First-principles data

Compound; Symmetry; System; Functional; Remark; Result
rhombohedral HfNPZn; R-3m; -; r²SCAN + spin-orbit coupling; The undoped crystal's own electrons and holes change the coefficient by 10 μV/K or more up to 10¹⁹ per cm³ at 600 K and up to 10²⁰ at 900 K, and the second set's often at heavier doping and lower temperature too. Those values hang on the gap, and on giving electrons and holes the same relaxation time. r2SCAN usually makes a gap too narrow. HSE06 gives these bands a gap of 0.78 eV; "Sa (undoped, 300 K) 180 μV/K; Sa (undoped, 600 K) 111 μV/K; Sa (undoped, 900 K) 86 μV/K; intrinsic c-axis thermopower at 300 K -96 μV/K; intrinsic c-axis thermopower at 600 K -34 μV/K; intrinsic c-axis thermopower at 900 K -32 μV/K"
tetragonal Ba2Bi3La4N2; I4/mmm; -; r²SCAN+rVV10; -; "interband imaginary permittivity ε″ at 0.5 eV 4.4; interband imaginary permittivity ε″ at 0.75 eV 1.3; interband imaginary permittivity ε″ at 1 eV 1.8; interband imaginary permittivity ε″ at 1.25 eV 6.1; interband imaginary permittivity ε″ at 1.5 eV 6.2; interband imaginary permittivity ε″ at 2 eV 5.4"
monoclinic AuBaScTe3; P21/m; (10-1) surface, terminated by Ba over Te, from the bulk band edges; r²SCAN+rVV10; -; surface ionization potential (IP) 2.68 eV
tetragonal B2GeNbTa4; I4/mcm; -; the RPA on the volume (on r²SCAN's orbitals); -; RPA atomic volume 14.07 A^3/atom
P63/mmc Ru(10-11) on C2/c Y2SiO5(11-1), fit 2; -; -; r²SCAN+rVV10; -; "minimum distance across the interface d_min 2.03 Å; interface dipole potential 1.93 eV"
tetragonal Cs4Se4U; I-42m; -; r²SCAN+rVV10 shifted to the HSE06 gap; -; "refractive index in the long-wavelength limit 1.88; clamped-ion dielectric permittivity ε(∞) 3.52; refractive index at 589 nm 1.93; birefringence Δn at long wavelengths 0.016; birefringence Δn at 589 nm 0.018; Abbe no. 21"
MgZnSe2; P-4m2; +1.5% biaxial strain in the (001) plane; mBEEF; -; "energy relative to the unstrained structure 2.924 meV atom⁻¹; average in-plane stress (σxx + σyy)/2 (tensile > 0) 0.996 GPa"
monoclinic B2CaO13S3; P21/m; -; DFT-r2SCAN; -; mean atomic volume 11.3 A^3/atom
monoclinic vanadium(III) oxyfluoride (VOF); P21/c; -; r²SCAN+U; -; magnetic moment per atom 0.00 μ_B/atom
orthorhombic FeO8Pb2Pu; Cmmm; -; r²SCAN+U; -; "magnitude of the Fe spin magnetic moment with spin-orbit coupling 4.02 μB; magnitude of the Pu spin magnetic moment with spin-orbit coupling 2.58 μB"
wurtsalt N2ZnZr; P3m1; Zr_{i}, μi fixed by the host's decomposition phases; r²SCAN with HSE06 band edges; further charges may be stable; "E_f(q = 0, EF = E_VBM) 6.33 eV; E_f(q = -1, EF = E_VBM) 8.82 eV"
Fd-3m LaRu2(110) on R-3c Ga2O3(01-12); -; -; r²SCAN+rVV10; -; "minimum distance across the interface d_min 2.03 Å; interface dipole potential -0.51 eV"